Computed values

| formula | symmetry | case | theory | result |
|---|---|---|---|---|
| Sm2OS2 | P21/c | evaluated at temperature T = 600 K | r2SCAN | third-order force as a percentage of the second-order force for classical thermal displacements 22; percentage contribution of four-phonon processes to the scattering of heat-carrying phonons 7; coherences' conductivity κC as a percentage of total lattice thermal conductivity 17 |
| La2CN3Cl | Cmmm | evaluated at temperature T = 300 K | r2SCAN | third-order force as a percentage of the second-order force for classical thermal displacements 15; percentage contribution of four-phonon processes to the scattering of heat-carrying phonons 15; coherences' conductivity κC as a percentage of total lattice thermal conductivity 5 |
| Nb4AlC3 | P63/mmc | at 600 K | r2SCAN | third-order force as a percentage of the second-order force for classical thermal displacements 17; percentage contribution of four-phonon processes to the scattering of heat-carrying phonons 28; coherences' conductivity κC as a percentage of total lattice thermal conductivity 1 |
| CsVS2O8 | P-3 | evaluated at temperature T = 300 K | r2SCAN+U | third-order force as a percentage of the second-order force for classical thermal displacements 14 |
| Ga2Mn3O8 | C2/m | evaluated at temperature T = 600 K | r2SCAN+U | third-order force as a percentage of the second-order force for classical thermal displacements 21; percentage contribution of four-phonon processes to the scattering of heat-carrying phonons 13; coherences' conductivity κC as a percentage of total lattice thermal conductivity 12 |
| PdZnAgF6 | C2/c | evaluated at temperature T = 300 K | r2SCAN | third-order force as a percentage of the second-order force for classical thermal displacements 23; percentage contribution of four-phonon processes to the scattering of heat-carrying phonons 14; coherences' conductivity κC as a percentage of total lattice thermal conductivity 26 |
| MgCaBaAs2 | Cmc21 | evaluated at temperature T = 300 K | r2SCAN+rVV10 | third-order force as a percentage of the second-order force for classical thermal displacements 18; percentage contribution of four-phonon processes to the scattering of heat-carrying phonons 6; coherences' conductivity κC as a percentage of total lattice thermal conductivity 4 |
| MgMnV(PO4)2F2 | P-1 | at 600 K | r2SCAN+U | third-order force as a percentage of the second-order force for classical thermal displacements 20; percentage contribution of four-phonon processes to the scattering of heat-carrying phonons 22; coherences' conductivity κC as a percentage of total lattice thermal conductivity 26 |
| Gd3ONSe2 | C2/m | evaluated at temperature T = 300 K | r2SCAN | third-order force as a percentage of the second-order force for classical thermal displacements 15; percentage contribution of four-phonon processes to the scattering of heat-carrying phonons 11; coherences' conductivity κC as a percentage of total lattice thermal conductivity 4 |
| CrFeMgO4 | P4122 | evaluated at temperature T = 300 K | r2SCAN+U | third-order force as a percentage of the second-order force for classical thermal displacements 16; percentage contribution of four-phonon processes to the scattering of heat-carrying phonons 2; coherences' conductivity κC as a percentage of total lattice thermal conductivity 2 |
| RuBiSe | P21/c | evaluated at temperature T = 300 K | r2SCAN | third-order force as a percentage of the second-order force for classical thermal displacements 13; percentage contribution of four-phonon processes to the scattering of heat-carrying phonons 2; coherences' conductivity κC as a percentage of total lattice thermal conductivity 1 |
| BaZnCl4 | Pbcn | at 300 K | r2SCAN+rVV10 | third-order force as a percentage of the second-order force for classical thermal displacements 25; percentage contribution of four-phonon processes to the scattering of heat-carrying phonons 21; coherences' conductivity κC as a percentage of total lattice thermal conductivity 31 |
| mawbyite (PbFe2As2O10H2) | - | evaluated at temperature T = 300 K | r2SCAN+U | third-order force as a percentage of the second-order force for classical thermal displacements 17 |
| Y2GeO5 | C2/c | at 300 K | r2SCAN | third-order force as a percentage of the second-order force for classical thermal displacements 15; percentage contribution of four-phonon processes to the scattering of heat-carrying phonons 8; coherences' conductivity κC as a percentage of total lattice thermal conductivity 17 |
| CuLaSrS3 | Pnma | evaluated at temperature T = 300 K | r2SCAN | third-order force as a percentage of the second-order force for classical thermal displacements 20; percentage contribution of four-phonon processes to the scattering of heat-carrying phonons 6; coherences' conductivity κC as a percentage of total lattice thermal conductivity 10 |
| SnZnMgO4 | Imma | evaluated at temperature T = 600 K | r2SCAN | third-order force as a percentage of the second-order force for classical thermal displacements 23; percentage contribution of four-phonon processes to the scattering of heat-carrying phonons 8; coherences' conductivity κC as a percentage of total lattice thermal conductivity 6 |
| La2OSeF2 | R-3m | evaluated at temperature T = 600 K | r2SCAN | third-order force as a percentage of the second-order force for classical thermal displacements 21; percentage contribution of four-phonon processes to the scattering of heat-carrying phonons 14; coherences' conductivity κC as a percentage of total lattice thermal conductivity 21 |
| ZnCaSrP2 | Cmc21 | evaluated at temperature T = 600 K | r2SCAN | third-order force as a percentage of the second-order force for classical thermal displacements 25; percentage contribution of four-phonon processes to the scattering of heat-carrying phonons 10; coherences' conductivity κC as a percentage of total lattice thermal conductivity 14 |
| RuLaCa2O6 | Pc | evaluated at temperature T = 300 K | r2SCAN | third-order force as a percentage of the second-order force for classical thermal displacements 16; percentage contribution of four-phonon processes to the scattering of heat-carrying phonons 14; coherences' conductivity κC as a percentage of total lattice thermal conductivity 22 |
| stannite SnCdCu2Se4 | I-42m | evaluated at temperature T = 300 K | r2SCAN | third-order force as a percentage of the second-order force for classical thermal displacements 23; percentage contribution of four-phonon processes to the scattering of heat-carrying phonons 22; coherences' conductivity κC as a percentage of total lattice thermal conductivity 2 |
| VSe5 | Cmcm | evaluated at temperature T = 600 K | r2SCAN+rVV10 | third-order force as a percentage of the second-order force for classical thermal displacements 24; percentage contribution of four-phonon processes to the scattering of heat-carrying phonons 13; coherences' conductivity κC as a percentage of total lattice thermal conductivity 7 |
| Ag5MgSbO6 | P-31c | at 600 K | r2SCAN | third-order force as a percentage of the second-order force for classical thermal displacements 27; percentage contribution of four-phonon processes to the scattering of heat-carrying phonons 33; coherences' conductivity κC as a percentage of total lattice thermal conductivity 36 |
| V4Fe2Si5 | Ibam | at 300 K | r2SCAN | third-order force as a percentage of the second-order force for classical thermal displacements 13; percentage contribution of four-phonon processes to the scattering of heat-carrying phonons 3; coherences' conductivity κC as a percentage of total lattice thermal conductivity 4 |
| BaSrCuO3 | C2/m | at 600 K | r2SCAN | third-order force as a percentage of the second-order force for classical thermal displacements 25; percentage contribution of four-phonon processes to the scattering of heat-carrying phonons 9; coherences' conductivity κC as a percentage of total lattice thermal conductivity 14 |
| cubic NbC | - | evaluated at temperature T = 600 K | r2SCAN | third-order force as a percentage of the second-order force for classical thermal displacements 18; percentage contribution of four-phonon processes to the scattering of heat-carrying phonons 69; coherences' conductivity κC as a percentage of total lattice thermal conductivity 0.00 |
| ZnCaSi2N4 | I-4 | evaluated at temperature T = 600 K | r2SCAN | third-order force as a percentage of the second-order force for classical thermal displacements 17; percentage contribution of four-phonon processes to the scattering of heat-carrying phonons 12; coherences' conductivity κC as a percentage of total lattice thermal conductivity 13 |
| SrRh2P4O14 | P-1 | evaluated at temperature T = 600 K | r2SCAN | third-order force as a percentage of the second-order force for classical thermal displacements 18; percentage contribution of four-phonon processes to the scattering of heat-carrying phonons 30; coherences' conductivity κC as a percentage of total lattice thermal conductivity 35 |
| MgSrGe | Pnma | evaluated at temperature T = 300 K | r2SCAN | third-order force as a percentage of the second-order force for classical thermal displacements 18; percentage contribution of four-phonon processes to the scattering of heat-carrying phonons 7; coherences' conductivity κC as a percentage of total lattice thermal conductivity 5 |
| Ti3P-type Ta3Ge | - | evaluated at temperature T = 300 K | r2SCAN | third-order force as a percentage of the second-order force for classical thermal displacements 11; percentage contribution of four-phonon processes to the scattering of heat-carrying phonons 3; coherences' conductivity κC as a percentage of total lattice thermal conductivity 3 |
| Zn2Sn2As3N | C2 | at 300 K | r2SCAN | third-order force as a percentage of the second-order force for classical thermal displacements 18; percentage contribution of four-phonon processes to the scattering of heat-carrying phonons 7; coherences' conductivity κC as a percentage of total lattice thermal conductivity 1 |
| SrO3 | Aea2 | at 300 K | r2SCAN | third-order force as a percentage of the second-order force for classical thermal displacements 21 |
| Ba2BN2F | Pnma | evaluated at temperature T = 300 K | r2SCAN | third-order force as a percentage of the second-order force for classical thermal displacements 19 |